DFT results

r2SCAN+D3(BJ) gives SiGeN2 (space group #31) a cell volume V of 107.5 Å³ and a number of formula units Z of 2.

DFT (r2SCAN) predicts that Ni3Si (space group Pm-3m) has a cell volume V of 41.61 Å³, a number of atoms in the cell of 4 and a volume per atom of 10.40 Å³.

SevenNet-l3i5 (machine-learned potential) gives WB2 (space group C2/m) a cell volume V (Z = 4) of 111.4 Å³.

PBE0 predicts that pyrochlore yttrium dititanate has a cell volume V of 1020 Å³ and a number of atoms in the cell of 88.

EAM (force field) predicts that PtAuCu6 (space group #225) has a cell volume V of 396.0 Å³ and a number of formula units Z of 4.

r2SCANh gives Ag2Ga2Se3S (space group C2) a cell volume V of 381.6 Å³ and a number of formula units Z of 2.

DFT-PBEsol predicts that Rb2LaReN4 (space group #82) has a cell volume V (Z = 2) of 336.4 Å³.

PET-OMAD-S (machine-learned potential) predicts that Sc2Se2Te (space group #71) has a cell volume V of 257.4 Å³ and a number of atoms in the cell of 10.

MACE-MPA-0 (machine-learned potential) predicts that Ca4Mg2CoRh3 (space group #5) has a cell volume V of 441.3 Å³ and a number of formula units Z of 2.

DFT (r2SCAN) gives Tl2O(O2) (space group #12) a cell volume V of 446.2 Å³ and a number of formula units Z of 4.

r2SCAN+rVV10 gives Nb4C2PF2 (space group #160) a cell volume V (hexagonal axes, Z = 3) of 348.3 Å³.

r2SCAN+D3(BJ) gives 1T-HfSe2 (space group P-3m1) a cell volume V (Z = 1) of 75.25 Å³.

r2SCAN+rVV10 predicts that 1T-germanium ditelluride (space group #164) has a cell volume V of 85.17 Å³ and a number of formula units Z of 1.

DFT (r2SCAN) gives Pt2Cu2Zn (space group #139) a cell volume V (Z = 2) of 132.9 Å³ and a volume per atom of 13.29 Å³.

BLYP predicts that InTaO4 (indium tantalate) (space group #65) has a cell volume V (12 atoms) of 158.8 Å³ and a volume per atom of 13.24 Å³.

DFT (r2SCAN) gives Cd3ZnTe4 (space group #25) a cell volume V (8 atoms) of 267.7 Å³.

DFT-PBEsol gives LaIrSi3 (space group #107) a cell volume V of 177.8 Å³, a number of atoms in the cell of 10 and a volume per atom of 17.78 Å³.

DFT (r2SCAN) gives Pd8Ni3Pt (space group P1) a cell volume V (Z = 1) of 170.5 Å³.

DFT (r2SCAN) gives SrSi2 (space group P63/mmc) a cell volume V of 138.8 Å³ and a number of formula units Z of 2.

hybrid DFT (HSE06) predicts that Ta3Nb2Au (space group #65) has a cell volume V of 212.0 Å³ and a number of atoms in the cell of 12.

DFT (r2SCAN) gives cubic zirconium trialuminide a cell volume V of 68.20 Å³, a number of formula units Z of 1 and a volume per atom of 17.05 Å³.

DFT (r2SCAN) gives CoNb4S4 (space group C2/m) a cell volume V (36 atoms) of 708.5 Å³.

r2SCAN+U predicts that Fe3V2O8 (space group C2/m) has a cell volume V (26 atoms) of 284.2 Å³ and a volume per atom of 10.93 Å³.

DFT (r2SCAN) gives YNiC (space group #131) a cell volume V (6 atoms) of 90.60 Å³.

DFT (r2SCAN) gives Hf4SeS (space group #187) a cell volume V of 120.7 Å³ and a number of formula units Z of 1.

DFT (r2SCAN) predicts that Cs2AgF4 (space group Cmce) has a cell volume V of 595.3 Å³, a number of atoms in the cell of 28 and a volume per atom of 21.26 Å³.

DFT (r2SCAN) predicts that rutile magnesium fluoride (space group #136) has a cell volume V (Z = 2) of 65.10 Å³ and a volume per atom of 10.85 Å³.

DFT-PBEsol gives Fe5Co6In (space group #12) a cell volume V (Z = 2) of 278.7 Å³.

DFT-PBEsol gives Cu8In2Sb (space group C2/m) a cell volume V of 320.5 Å³ and a number of formula units Z of 2.

DFT-PBEsol gives AlCu (space group #166) a cell volume V (hexagonal axes, 6 atoms) of 79.89 Å³ and a volume per atom of 13.32 Å³.

PET-MAD-S 1.6 (machine-learned potential) gives Na2CuSnCl6 (space group #146) a cell volume V (hexagonal axes) of 717.7 Å³ and a number of atoms in the cell of 30.

DFT (r2SCAN) gives Nb8O7N9 (space group P1) a cell volume V (24 atoms) of 258.7 Å³.